Calculated properties

Q: What does PBEsol+D3 give for a sheet of InGaSSe (two layers, turned 180°, Se over a hollow)?
A: The interlayer binding energy Eb of the two sheets is 0.307 J/m².